Simulation summary

Rb3Se4Ta [#62]
functional: DD-r2SCANH with spin-orbit coupling
computed Eg: 4.12 eV

As4PaSr2Y [#10]
functional: r2SCAN+rVV10
splitting of the top two valence bands: 0.03 eV

Ba4MnGa2S6F4 [Cmce]
functional: DFT-r2SCAN
elastic modulus c44: 29.2 GPa
elastic modulus c55: 29.5 GPa
elastic modulus c66: 30.2 GPa

CuF16Sb2Xe2 [#14]
functional: r2SCAN+U+rVV10
Cu-projected spin moment magnitude from a calculation with spin-orbit coupling: 0.81 Bohr magnetons
net μ_spin (SOC): 1.00 μB per formula unit